MgGeTeO6 [P4_2nm, no. 102]; Slack's formula on r2SCAN's elastic constants; phonon thermal conductivity at T = 300 K (Slack model) 16.7 W/mK